First-principles data

Within PBEsol+DMFT, Zr2Ti2CN3 in R3m is found to have a long-time d-shell moment in the paramagnet (maximum over sites) of 0.114 μ_B, a largest instantaneous d-electron local moment of 1.441 μ_B and a quasiparticle mass renormalization of 1.105. Within PBEsol+DMFT, C40 CrSi2 in P6222, #180 (P = 5 GPa) is found to have a long-time d-shell moment in the paramagnet (maximum over sites) of 0.051 μ_B and a largest instantaneous d-electron local moment of 1.796 μ_B. L12 CoNi3 was studied in PBEsol+DMFT, where its long-time d-shell moment in the paramagnet (maximum over sites) equals 1.424 μ_B, its largest instantaneous d-electron local moment equals 1.799 μ_B and its quasiparticle mass renormalization equals 3.212. MgV2O4 in R3m, #160 was studied in PBEsol+DMFT (remark: not the ground state), where its long-time d-shell moment in the paramagnet (maximum over sites) equals 1.933 μ_B and its largest instantaneous d-electron local moment equals 2.139 μ_B. Within PBEsol+DMFT, Hf3VS2Se6 in P3m1, #156 is found to have a long-time d-shell moment in the paramagnet (maximum over sites) of 1.194 μ_B, a largest instantaneous d-electron local moment of 2.033 μ_B and a quasiparticle mass renormalization of 2.098. Within PBEsol+DMFT, a (0 0 1)-oriented TaNi4P2 surface in P42/mnm, #136 (t_film = 5.2 Å) is found to have a long-time d-shell moment in the paramagnet (maximum over sites) of 0.109 μ_B, a largest instantaneous d-electron local moment of 1.002 μ_B and a quasiparticle mass renormalization of 1.362. Ti2IrAl3 in R-3m, #166 was studied in PBEsol+DMFT, where its long-time d-shell moment in the paramagnet (maximum over sites) equals 0.248 μ_B, its largest instantaneous d-electron local moment equals 1.639 μ_B and its quasiparticle mass renormalization equals 1.200. Sr2MnSnO6 in I4/m, #87 was studied in PBEsol+DMFT, where its long-time d-shell moment in the paramagnet (maximum over sites) equals 2.977 μ_B and its largest instantaneous d-electron local moment equals 3.176 μ_B. Within PBEsol+DMFT, CuFe in Cmmm is found to have a long-time d-shell moment in the paramagnet (maximum over sites) of 2.029 μ_B and a largest instantaneous d-electron local moment of 2.457 μ_B. RbIn2TiCl6 in R3, #146 ((0001) plane strained biaxially by +0.75%) was studied in PBEsol+DMFT, where its long-time d-shell moment in the paramagnet (maximum over sites) equals 0.991 μ_B and its largest instantaneous d-electron local moment equals 1.388 μ_B. Within PBEsol+DMFT, Sb substituting for Sn in stannite Cu2MnSnSe4 in I-42m (1 in 4) is found to have a long-time d-shell moment in the paramagnet (maximum over sites) of 4.456 μ_B and a largest instantaneous d-electron local moment of 4.502 μ_B. Within PBEsol+DMFT, an In dopant on a Ge site in Mn2CoGe in P4/mmm, #123 (1 of 8 replaced) is found to have a long-time d-shell moment in the paramagnet (maximum over sites) of 2.493 μ_B and a largest instantaneous d-electron local moment of 2.947 μ_B. a (11-20)-oriented CoAuAgSn2 surface in P3m1, #156 (t_film = 8.7 Å) was studied in PBEsol+DMFT, where its long-time d-shell moment in the paramagnet (maximum over sites) equals 1.143 μ_B, its largest instantaneous d-electron local moment equals 1.649 μ_B and its quasiparticle mass renormalization equals 2.193. VNb2CN2 in I4/mmm, #139 was studied in PBEsol+DMFT, where its long-time d-shell moment in the paramagnet (maximum over sites) equals 0.405 μ_B, its largest instantaneous d-electron local moment equals 1.820 μ_B and its quasiparticle mass renormalization equals 1.339. ZrVTe4 in P-3m1, #164 (superlattice with 2/2 periodicity) was studied in PBEsol+DMFT, where its long-time d-shell moment in the paramagnet (maximum over sites) equals 1.632 μ_B, its largest instantaneous d-electron local moment equals 2.354 μ_B and its quasiparticle mass renormalization equals 2.595. Nb3Mn in Cmmm, #65 was studied in PBEsol+DMFT, where its long-time d-shell moment in the paramagnet (maximum over sites) equals 0.854 μ_B, its largest instantaneous d-electron local moment equals 2.219 μ_B and its quasiparticle mass renormalization equals 1.460. Within PBEsol+DMFT, a Pb dopant on an Al site in MnAl in P4/mmm, #123 (1 of 16 replaced) is found to have a long-time d-shell moment in the paramagnet (maximum over sites) of 2.364 μ_B and a largest instantaneous d-electron local moment of 2.825 μ_B. TiSnS4 in P3m1, #156 ((0001) plane strained biaxially by -1%) was studied in PBEsol+DMFT, where its long-time d-shell moment in the paramagnet (maximum over sites) equals 0.000 μ_B and its largest instantaneous d-electron local moment equals 1.426 μ_B. Within PBEsol+DMFT, Co3Al2Si in P-3m1, #164 is found to have a long-time d-shell moment in the paramagnet (maximum over sites) of 0.291 μ_B, a largest instantaneous d-electron local moment of 1.322 μ_B and a quasiparticle mass renormalization of 1.556. Within PBEsol+DMFT, Rb2AgNiF6 in Fm-3m, #225 is found to have a long-time d-shell moment in the paramagnet (maximum over sites) of 1.774 μ_B and a largest instantaneous d-electron local moment of 1.867 μ_B. Mn2B in I4/mcm was studied in PBEsol+DMFT, where its long-time d-shell moment in the paramagnet (maximum over sites) equals 0.363 μ_B, its largest instantaneous d-electron local moment equals 1.973 μ_B and its quasiparticle mass renormalization equals 1.465. Fe4Pt3Co in P-1, #2 was studied in PBEsol+DMFT, where its long-time d-shell moment in the paramagnet (maximum over sites) equals 2.645 μ_B and its largest instantaneous d-electron local moment equals 2.853 μ_B. MnCo2In in Fm-3m, #225 was studied in PBEsol+DMFT, where its long-time d-shell moment in the paramagnet (maximum over sites) equals 3.588 μ_B and its largest instantaneous d-electron local moment equals 3.741 μ_B. Zr2MnZn in P4/mmm, #123 (P = 5 GPa) was studied in PBEsol+DMFT, where its long-time d-shell moment in the paramagnet (maximum over sites) equals 0.540 μ_B, its largest instantaneous d-electron local moment equals 1.995 μ_B and its quasiparticle mass renormalization equals 1.298.